Computed values

Q: What does EAM (force field) give for B2 CoFe?
A: The cell volume is 22.75 Å³ and the number of atoms in the cell is 2.

Q: What does r²SCANh give for RbTaOCl₄ in P4, #75?
A: The unit cell volume is 189.6 Å³, the number of atoms in the cell is 7 and the volume per atom is 27.08 Å³.

Q: What does OFR2 give for CrIr₃ in Pm3̄m, #221?
A: The conventional cell volume (Z = 1) is 54.32 Å³.

Task: estimate the r2SCAN result for SrAg₂Ge₂ in I4/mmm, #139.
Answer: volume of the conventional unit cell (10 atoms) 215.1 Å³

Task: estimate the rVV10 result for Ba(IO₃)₂·H₂O in C2/c, #15.
Answer: volume of the conventional unit cell (48 atoms) 721.0 Å³

Task: estimate the HSE06 result for TiRu₅Si₄ in P4/mmm, #123.
Answer: cell volume 126.2 Å³ and number of formula units Z 1

Q: What does PBE give for ZrO₂ in Pbcn, #60?
A: The volume of the conventional unit cell (12 atoms) is 151.4 Å³.

Task: estimate the PBEsol result for LaYO₃ in P3̄m1, #164.
Answer: unit cell volume 146.1 Å³ and number of formula units Z 2